NbV3O8 [Cm]
functional: HSE03
remark: other calculations of this phase find no net moment
magnetic moment: 4.00 μB per formula unit

Mg6PdAl2 [P-62m, hexagonal]
functional: DFT-r2SCAN
magnetic moment: 0.00 μB per formula unit

NiFe [C2/m]
functional: DFT (LDA)
magnetic moment: 3.02 μB per formula unit

tantalum oxyphosphate [P41, tetragonal]
functional: DFT-r2SCAN
magnetic moment: 0.00 μB per formula unit

Sc2SbSe [Pmmn, orthorhombic]
functional: DFT-r2SCAN
magnetic moment: 0.00 μB per formula unit

ScZr4Fe5In5 [R3m, rhombohedral]
functional: DFT-PBE
remark: another spin order may be lower
magnetic moment: 0.9 μB per formula unit

Er2SbSe [Pmmn, orthorhombic]
functional: DFT-r2SCAN
remark: 4f moments left out
magnetic moment: 0.00 μB per formula unit

BaEu4Na [P4/mmm]
functional: DFT-r2SCAN
remark: another spin order may be lower
magnetic moment: 32.2 μB per formula unit

MgTaOs2 [Fm-3m]
functional: DFT-r2SCAN
magnetic moment: 0.00 μB per formula unit

titanium disilicide [Fm-3m, cubic]
functional: AM05
magnetic moment: 0.00 μB per formula unit

LiCuMnTe2 [Fdd2]
functional: DFT-r2SCAN
magnetic moment: 0.00 μB per formula unit

Ni4VO4(PO4)F2 [P21/c, monoclinic]
functional: r²SCAN+U
remark: the magnetic order is undecided
magnetic moment: 2.00 μB per formula unit

Ag2GaAlSe4 [I-4]
functional: r²SCAN+rVV10
magnetic moment: 0.00 μB per formula unit

ScRu2Au3Zn4 [R-3m, rhombohedral]
functional: DFT-r2SCAN
magnetic moment: 0.00 μB per formula unit

Fe2CoPd [I4/mmm, tetragonal]
functional: DFT-PBEsol
remark: another spin order may be lower
magnetic moment: 7.21 μB per formula unit

Nb16V15O76(AsO4) [Cm]
functional: DFT-r2SCAN
magnetic moment: 0.00 μB per formula unit

Ti5Ge3C [P63/mcm, hexagonal]
functional: DFT-r2SCAN
magnetic moment: 0.00 μB per formula unit

ScWCu2C [C2/m]
functional: DFT-r2SCAN
magnetic moment: 0.00 μB per formula unit

Ag3Al5 [Cm, monoclinic]
functional: DFT-r2SCAN
magnetic moment: 0.00 μB per formula unit

CsNb3O6 [P-62m, hexagonal]
functional: r²SCAN+rVV10
magnetic moment: 0.00 μB per formula unit

Nb6GaGe [Pm-3, cubic]
functional: DFT-r2SCAN
magnetic moment: 0.00 μB per formula unit

Sr4TiRuO8 [Cmmm]
functional: DFT-HSE06
remark: other calculations of this phase find no net moment
magnetic moment: 2.00 μB per formula unit

manganese ditelluride [R-3m, rhombohedral]
functional: DFT (LDA)
magnetic moment: 2.72 μB per formula unit

FeV2O6 [C2/c, monoclinic]
functional: r²SCANh
magnetic moment: 0.00 μB per formula unit